First-principles data

PBEsol+DMFT run on orthorhombic CoFe2B2 (space group Immm), at 10 gigapascals finished: coefficient of the T-linear term in the electronic heat capacity = 36.490 mJ/(mol K²)
r²SCAN run on hexagonal Al2NiLa6 (space group P-62m) finished: formation energy relative to the convex hull = 56 meV/atom, cohesive energy = 4.18 eV atom⁻¹, DOS at the Fermi level = 0.89 per eV per atom, unenhanced Sommerfeld coefficient γ = 18.90 mJ/(mol K²), crystallographic density D_x = 5.94 g/cm3
r²SCAN run on Ti4Bi3 (space group I-43d) finished: formation energy relative to the convex hull = 74 meV/atom, cohesive energy = 3.84 eV atom⁻¹, DOS at the Fermi level = 0.53 per eV per atom, unenhanced Sommerfeld coefficient γ = 8.75 mJ/(mol K²), crystallographic density D_x = 8.84 g/cm3, formation energy per atom including spin-orbit coupling = -0.150 eV atom⁻¹
PBEsol+DMFT run on tetragonal AlVSc2N (space group P4/mmm) finished: coefficient of the T-linear term in the electronic heat capacity = 18.410 mJ/(mol K²)
r²SCAN run on hexagonal IrCa3N3 (space group P6_3/m) finished: formation energy relative to the convex hull = 48 meV/atom, cohesive energy = 4.75 eV atom⁻¹, DOS at the Fermi level = 0.48 per eV per atom, unenhanced Sommerfeld coefficient γ = 7.84 mJ/(mol K²), crystallographic density D_x = 5.15 g/cm3, formation energy per atom including spin-orbit coupling = -0.788 eV atom⁻¹
PBEsol+DMFT run on CaRu2P2 (space group I4/mmm) finished: coefficient of the T-linear term in the electronic heat capacity = 3.345 mJ/(mol K²)
r2SCAN+rVV10 run on La2IBr2 (space group C2/m) finished: formation energy relative to the convex hull = 43 meV/atom, cohesive energy = 4.30 eV atom⁻¹, DOS at the Fermi level = 0.42 per eV per atom, unenhanced Sommerfeld coefficient γ = 4.95 mJ/(mol K²), crystallographic density D_x = 5.65 g/cm3, formation energy per atom including spin-orbit coupling = -1.714 eV atom⁻¹
r²SCAN run on tetragonal PtNi2Sc5 (space group I4/mcm) finished: formation energy relative to the convex hull = 20 meV/atom, cohesive energy = 5.01 eV atom⁻¹, DOS at the Fermi level = 1.15 per eV per atom, unenhanced Sommerfeld coefficient γ = 21.76 mJ/(mol K²), crystallographic density D_x = 5.96 g/cm3, formation energy per atom including spin-orbit coupling = -0.617 eV atom⁻¹
a learned potential, harmonic, at constant volume, without any electrons' part, on a structure that the potential relaxed and DFT didn't run on rhombohedral Sn5Ba9Br16 (space group R-3m) finished: harmonic heat capacity at 298 K by a learned potential = 735 J/(mol K)
PBEsol+DMFT run on trigonal CrW2Si2C5 (space group P3m1) finished: coefficient of the T-linear term in the electronic heat capacity = 16.68 mJ/(mol K²)
r²SCAN run on γ-MgH2 (space group Pbcn), started as Pca21 finished: lowest q = 0 optical phonon frequency ν_opt (minus sign if imaginary) = 191.2 1/cm, heat capacity at constant pressure (300 K) = 33.90 J/(mol K), standard entropy at 298.15 K = 29.307 J/(mol K) [measured: MgH2 (P42/mnm): heat capacity = 35.4 J/(mol K) (single crystal, 298 K), standard entropy = 31.09 J/(mol K) (298.15 K)]
r²SCAN run on orthorhombic InHg2Au2PdLa3 (space group Amm2) finished: formation energy relative to the convex hull = 0.0 meV/atom, cohesive energy = 3.71 eV atom⁻¹, DOS at the Fermi level = 0.67 per eV per atom, unenhanced Sommerfeld coefficient γ = 14.22 mJ/(mol K²), crystallographic density D_x = 10.65 g/cm3, formation energy per atom including spin-orbit coupling = -0.847 eV atom⁻¹
r²SCAN run on orthorhombic Mn3As (space group Cmcm) finished: vibrational contribution to the entropy at 50 K = 11.2 J/(mol K), vibrational contribution to the entropy at 100 K = 42.8 J/(mol K), vibrational contribution to the entropy at 200 K = 97.2 J/(mol K), vibrational contribution to the entropy at 298 K = 134.0 J/(mol K), vibrational contribution to the entropy at 600 K = 201.6 J/(mol K), vibrational contribution to the entropy at 1000 K = 252.4 J/(mol K)
PBEsol run on trigonal Mg2CaAs2 (space group P-3m1) finished: lowest q = 0 optical phonon frequency ν_opt (minus sign if imaginary) = 110.6 1/cm, mean linear thermal expansivity at 300 K = 13.74 ×10⁻⁶ K⁻¹, basal-plane linear expansion coefficient α_⊥ at 300 K = 11.73 ×10⁻⁶ K⁻¹, c-axis coefficient of thermal expansion (CTE) at 300 K = 17.77 ×10⁻⁶ K⁻¹, Gruneisen gamma at 300 K = 1.300, heat capacity at constant pressure (300 K) = 117.80 J/(mol K)
r2SCAN, harmonic, at constant volume run on cubic CuBC4N4 (space group P-43m) finished: harmonic vibrational heat capacity at 298 K calculated with r2SCAN = 164 J/(mol K)
r²SCAN run on CoGa3 finished: (V_compound − V_elements)/V_elements = -10.42 %, formation energy (E_form) = -75.08 kJ/mol, formation energy relative to competing phases = -39.56 kJ/mol
PBEsol+DMFT at 600 K with a fixed double counting run on cubic VTi (space group Pm-3m), double counting: fixed, bands: pbesol, kelvin: 600 finished: proportion of states on the magnetic ions at the poorer edge of the DMFT band gap, defined as 0 if the gap is absent or set by a broad band = 0.00 %, electronic heat capacity coefficient by DMFT = 18.4 mJ/(mol K²) [measured: Ti0.5V0.5 (alloy, bcc, Im-3m): Sommerfeld coefficient = 10.5 mJ/(mol K²)]
r²SCAN run on monoclinic Pt3Ca2O8 (space group C2/m) finished: vibrational contribution to the entropy at 50 K = 17 J/(mol K), vibrational contribution to the entropy at 100 K = 57 J/(mol K), vibrational contribution to the entropy at 200 K = 152 J/(mol K), vibrational contribution to the entropy at 298 K = 238 J/(mol K), vibrational contribution to the entropy at 600 K = 430 J/(mol K), vibrational contribution to the entropy at 1000 K = 588 J/(mol K)
PBEsol+DMFT run on Nb6CuAsP (space group P-6), -1.2% biaxial strain in the (0001) plane finished: coefficient of the T-linear term in the electronic heat capacity = 22.131 mJ/(mol K²)
r2SCAN+rVV10 run on germanium-tellurium-selenium glass (17 at.% Ge, 15 at.% Te and 68 at.% Se) (remark: a learned potential made the glass) finished: lattice vibrational entropy at 300 K = 5.20 k_B per atom, ZPVE = 25.4 meV/atom
r²SCAN run on rhombohedral InNb2C (space group R-3m) finished: formation energy relative to the convex hull = 56 meV/atom, cohesive energy = 6.19 eV atom⁻¹, DOS at the Fermi level = 0.45 per eV per atom, unenhanced Sommerfeld coefficient γ = 4.24 mJ/(mol K²), crystallographic density D_x = 8.14 g/cm3 [measured: InNb2C (P63/mmc): Sommerfeld coefficient = 12.6 mJ/(mol K²) (polycrystal, low-temperature heat capacity), density = 8.3 g/cm³]
PBEsol+DMFT run on tetragonal AlIrTiCa (space group P4/nmm) finished: coefficient of the T-linear term in the electronic heat capacity = 1.740 mJ/(mol K²)
r²SCAN run on hexagonal BiY4N3 (space group P6_3/mmc) finished: formation energy relative to the convex hull = 136 meV/atom, cohesive energy = 5.76 eV atom⁻¹, DOS at the Fermi level = 0.28 per eV per atom, unenhanced Sommerfeld coefficient γ = 5.20 mJ/(mol K²), crystallographic density D_x = 7.06 g/cm3, formation energy per atom including spin-orbit coupling = -1.608 eV atom⁻¹
r²SCAN run on orthorhombic Zn4Sr3 (space group Cmcm) finished: formation energy relative to the convex hull = 18 meV/atom, cohesive energy = 1.81 eV atom⁻¹, DOS at the Fermi level = 0.69 per eV per atom, unenhanced Sommerfeld coefficient γ = 11.34 mJ/(mol K²), crystallographic density D_x = 4.56 g/cm3